Calculated properties

compound; symmetry; system; theory; remark; formation energy with the Fermi level at midgap [eV]
ordered CuGaSe₁.₅S₀.₅; C2; Vac_Se center, 2a site, fractional coordinates 0, 0.74, 0, growth limit where the defect forms most readily; r2SCAN with HSE06 band edges; further charges may be stable; 1.86
scandium niobate; Pnc2; Zr_Sc center, in the growth limit that most favours this defect; r2SCAN with HSE06 band edges; further charges may be stable; -1.33
Sr₃Al₃Ge₂SbO₁₄; P321; Li_Sr center, in the growth limit that most favours this defect; r2SCAN with HSE06 band edges; further charges may be stable; 1.25
P₂Te₂O₉; Cc; Vac_Te center, 4a site, fractional coordinates 0.03, 0.47, 0.06, growth limit where the defect forms most readily; r2SCAN with HSE06 band edges; further charges may be stable; 3.93
Ca4GeP4; P42/nmc; Ge on P's site, in the growth that favours it most; r2SCAN with HSE06 band edges; further charges may be stable; 1.00
ordered Ge₀.₃₁₂₅Si₀.₆₈₇₅; Cm; N_Ge center, 2a site, fractional coordinates 0.53, 0, 0.61, growth limit where the defect forms most readily; r2SCAN with HSE06 band edges; -; 3.68
Cu₂ZnSnS₄; Pmn2₁; Er-on-Cu substitution, at the defect's most favorable μ limit; r2SCAN with HSE06 band edges; further charges may be stable; 2.29
LiTa3O8; C2/c; O vacancy, site 8f at 0.15 0.05 0.06, in the growth that favours it most; r2SCAN with HSE06 band edges; further charges may be stable; -0.98
Nb2MoO8; P1; interstitial H, in the growth that favours it most; r2SCAN with HSE06 band edges; further charges may be stable; -0.45
sodium arsenide; P6₃/mmc; Pr_Na center, 4f position, fractional coordinates 1/3, 2/3, 0.58, growth conditions that best promote this defect; r2SCAN with HSE06 band edges; further charges may be stable; -0.33
Na3Cd2AsO6; C2/m; As vacancy, in the growth that favours it most; r2SCAN with HSE06 band edges; -; 4.48
CaAg₂O₄; I4₁/a; Li_Ca center, at the chemical potentials of the host's decomposition phases; r2SCAN with HSE06 band edges; further charges may be stable; 2.75
Hg₆Si₂O₇; C2/m; N_O center, chemical potentials from equilibrium with the compound's decomposition products, position 4i, (x, y, z) = (0.19, 0, 0.88); r2SCAN with HSE06 band edges; -; 4.09
MgZn₂(AsO₄)₂; P2₁/c; Zn_Mg center, in the growth limit that most favours this defect; r2SCAN with HSE06 band edges; -; 0.17
Au₂O(SeO₃)₂; Pba2; Auᵢ center, at the chemical potentials of the host's decomposition phases; r2SCAN+rVV10 with HSE06 band edges; -; 1.57
monoclinic aluminum niobate; -; Si_Al center, in the growth limit that most favours this defect; r2SCAN with HSE06 band edges; further charges may be stable; -0.11
NaCaSiO3(OH); P21; O vacancy, site 2a at 0.29 0.69 0.29, in the growth that favours it most; r2SCAN with HSE06 band edges; further charges may be stable; 2.47
AgCuAl2Te4; I-4; N on Te's site, in the growth that favours it most; r2SCAN+rVV10 with HSE06 band edges; -; 2.37
ZnAlAsSe; R3m; Si_Al center, in the growth limit that most favours this defect; r2SCAN with HSE06 band edges; further charges may be stable; 0.48
YMoB4; Pbam; B vacancy, site 4h at 0.21 0.81 0.5, in the growth that favours it most; r2SCAN with HSE06 band edges; -; 2.15
ordered Hf₀.₅Zr₀.₅O₂; P1̄; F_O center, most favourable growth environment for this defect, position 2i, (x, y, z) = (0.43, 0.17, 0.34); r2SCAN with HSE06 band edges; further charges may be stable; -1.56
LaCuTeS; P21/c; Zr on La's site, in the growth that favours it most; r2SCAN with HSE06 band edges; further charges may be stable; 1.14
α-molybdenum trioxide; -; Oᵢ center, at the chemical potentials of the host's decomposition phases; r2SCAN+rVV10 with HSE06 band edges; -; 2.06
orthorhombic zinc germanium nitride; Pna2₁; Li_Zn center, at the chemical potentials of the host's decomposition phases; r2SCAN with HSE06 band edges; further charges may be stable; 1.03
theta-alumina; -; C_O center, most favourable growth environment for this defect, position 4i, (x, y, z) = (0.5, 0, 0.76); r2SCAN with HSE06 band edges; further charges may be stable; 3.96
rocksalt lead selenide; Fm3̄m; La_Pb center, in the growth limit that most favours this defect; r2SCAN+rVV10 with HSE06 band edges; further charges may be stable; -0.30
ZnInAlO₄; Cmcm; Si_Al center, in the growth limit that most favours this defect; r2SCAN with HSE06 band edges; -; -1.24
ZnRhF₅; C2/c; Znᵢ center, in the growth limit that most favours this defect; r2SCAN with HSE06 band edges; further charges may be stable; 1.49
Sc₁₁Nb₃O₂₄; P1; Zr_Sc center, 1a site, fractional coordinates 0.51, 0.51, 0.5, growth limit where the defect forms most readily; r2SCAN with HSE06 band edges; further charges may be stable; -1.58
Al₅C₃N; P6₃/mmc; O_N center, in the growth limit that most favours this defect; r2SCAN with HSE06 band edges; -; 0.16
BaAu₂SnS₄; C222₁; Sn_Ba center, in the growth limit that most favours this defect; r2SCAN+rVV10 with HSE06 band edges; further charges may be stable; 1.00
ZnBe₂Se₃; Cc; F_Se center, 4a site, fractional coordinates 0.14, 0.1, 0.39, growth limit where the defect forms most readily; r2SCAN with HSE06 band edges; -; 2.19